Simulation summary

1. 2H-SnS$_{2}$ [P-3m1, trigonal], vanadium-on-Sn substitution, 1 out of 9: rev-vdW-DF2 (remark: doubtful) net spin magnetic moment per cell 0.998 Bohr magnetons
2. CaF2 [Fm-3m], Mn substituting for Ca, 1 in 8: r²SCAN+rVV10 net spin magnetic moment per cell 5 Bohr magnetons, largest on-site spin moment 4.575 Bohr magnetons
3. CoPdZnO$_{4}$ (cobalt palladium zinc oxide) [Imma, orthorhombic], Al-on-Zn substitution (AlZn), 1 out of 4: HSE06 net spin magnetic moment per cell 7 Bohr magnetons, largest on-site spin moment 2.695 Bohr magnetons
4. Mg$_{4}$Zn$_{4}$S$_{7}$Se [Pm, monoclinic], neutral Zn vacancy (VZn) (site 4 of 4), 32-atom supercell: SCAN+rVV10 net spin magnetic moment per cell 1.998 Bohr magnetons, largest on-site spin moment 0.457 Bohr magnetons
5. LiSr$_{2}$CuO$_{4}$ (lithium strontium copper oxide) [P4/mmm, tetragonal], neutral Cu vacancy (VCu), 32-atom supercell: r²SCAN (remark: doubtful: the moment doesn't fit the electron count, so bands are partly filled on this k-mesh) net spin magnetic moment per cell 2.778 Bohr magnetons, largest on-site spin moment 0.503 Bohr magnetons
6. HfV2O7 [Pa-3], Ag substituting for V, 1 in 8: r²SCAN net spin magnetic moment per cell 2 Bohr magnetons, largest on-site spin moment 0.824 Bohr magnetons
7. SrAl$_{4}$O$_{7}$ (strontium aluminum oxide) [C2/c, monoclinic], Pb-on-Al substitution (PbAl) (site 1 of 2), 1 out of 16: r²SCAN+rVV10 net spin magnetic moment per cell 1 Bohr magnetons, largest on-site spin moment 0.257 Bohr magnetons
8. RbLiTeCl6 [P312], neutral Cl vacancy, 27-atom cell: r²SCAN+D4 net spin magnetic moment per cell 1 Bohr magnetons, largest on-site spin moment 0.374 Bohr magnetons
9. Rb2Cu2STe [Amm2], As substituting for S, 1 in 6: SOGGA net spin magnetic moment per cell 0.999 Bohr magnetons, largest on-site spin moment 0.244 Bohr magnetons
10. WMo$_{3}$S$_{6}$Te$_{2}$ [P-6m2, hexagonal], neutral S vacancy (VS) (site 1 of 3), 36-atom supercell: rVV10 (remark: doubtful) net spin magnetic moment per cell 0.189 Bohr magnetons, largest on-site spin moment 0.045 Bohr magnetons
11. WMo$_{2}$VS$_{8}$ (tungsten molybdenum vanadium sulfide) [P3m1, trigonal], Sb-on-S substitution ($\mathrm{Sb_{S}}$) (site 4 of 8), 1 out of 24: HSE12s net spin magnetic moment per cell 3.88 Bohr magnetons, largest on-site spin moment 1.423 Bohr magnetons
12. SiO$_{2}$ [P6$_{3}$22, hexagonal], Mg-on-Si substitution (MgSi), 8.33% Mg-doped: PBEsol net spin magnetic moment per cell 2 Bohr magnetons, largest on-site spin moment 0.302 Bohr magnetons
13. Ca$_{2}$MgO$_{3}$ (calcium magnesium oxide) [P-3m1, trigonal], P-on-O substitution (PO) (next to 3 Ca and 3 Mg), 1 out of 12: r²SCAN net spin magnetic moment per cell 1 Bohr magnetons, largest on-site spin moment 0.434 Bohr magnetons
14. Ba2HgS3 [Pnma], P substituting for S (site 3 of 3), 8.33% P: r²SCAN net spin magnetic moment per cell 1 Bohr magnetons, largest on-site spin moment 0.481 Bohr magnetons
15. MgZn$_{5}$S$_{5}$Se [P3m1, trigonal], Bi-on-Se substitution (BiSe), 1 out of 4: PBEsol (remark: doubtful: the moment doesn't fit the electron count, so bands are partly filled on this k-mesh) net spin magnetic moment per cell 0.556 Bohr magnetons, largest on-site spin moment 0.127 Bohr magnetons
16. zinc-blende BN, Hg-on-B substitution (HgB), 1 out of 27: r²SCAN+D3(BJ) net spin magnetic moment per cell 1 Bohr magnetons, largest on-site spin moment 0.163 Bohr magnetons
17. Ga$_{2}$Al$_{2}$B$_{3}$As$_{7}$ [I-4m2, tetragonal], S-on-As substitution (SAs) (site 1 of 4), 7.14% S-doped: AM05 (remark: doubtful: the moment doesn't fit the electron count, so bands are partly filled on this k-mesh) net spin magnetic moment per cell 0.607 Bohr magnetons, largest on-site spin moment 0.155 Bohr magnetons
18. wurtzite-derived Mg$_{2}$PN$_{3}$, Ag-on-Mg substitution (AgMg), 1 out of 16: TM net spin magnetic moment per cell 0.999 Bohr magnetons, largest on-site spin moment 0.240 Bohr magnetons
19. intermetallic TaFe$_{4}$Al$_{3}$ [P4/mmm, tetragonal], neutral Al vacancy (VAl) (next to 5 Al, 8 Fe and 1 Ta), 32-atom supercell: BEEF-vdW (remark: doubtful) net spin magnetic moment per cell 9.946 Bohr magnetons
20. CoP$_{2}$O$_{7}$ [C2, monoclinic], neutral Co-on-P antisite (CoP), 30-atom supercell: BEEF-vdW net spin magnetic moment per cell 9 Bohr magnetons, largest on-site spin moment 2.323 Bohr magnetons
21. CaAl$_{2}$O$_{4}$ (calcium aluminum oxide) [P2$_{1}$/m, monoclinic], Pb-on-Al substitution (PbAl) (site 1 of 2), 1 out of 8: AM05 net spin magnetic moment per cell 0.951 Bohr magnetons, largest on-site spin moment 0.229 Bohr magnetons
22. SnSiO$_{4}$ [Cmmm, orthorhombic], vanadium-on-Sn substitution, 1 out of 4: PBEsol net spin magnetic moment per cell 1 Bohr magnetons, largest on-site spin moment 0.836 Bohr magnetons
23. intermetallic Sc$_{2}$FePt [Fm-3m, cubic], neutral Fe vacancy (VFe), 32-atom supercell: PBEsol (remark: doubtful) net spin magnetic moment per cell 2.099 Bohr magnetons
24. Bi$_{2}$OS$_{2}$ [Cmme, orthorhombic], P-on-S substitution (PS) (4-fold site), 1 out of 12: r²SCAN+D3(BJ) (remark: doubtful) net spin magnetic moment per cell 0.204 Bohr magnetons, largest on-site spin moment 0.057 Bohr magnetons
25. In7GaPAs7 [P1], neutral In vacancy (site 3 of 7), 32-atom cell: r²SCAN (remark: doubtful) net spin magnetic moment per cell 0.929 Bohr magnetons